Calculated properties

When titanium tantalum germanide (TiTaGe2) (space group Pmmm, No. 47) is calculated with r2SCAN meta-GGA, the conventional cell volume (Z = 1) is 65.19 Å³.
We ran r2SCAN meta-GGA on zirconium niobium carbide (Zr4NbC5) (space group C2/m, No. 12) and found that its unit cell volume is 253.0 Å³ and its number of atoms in the cell is 20.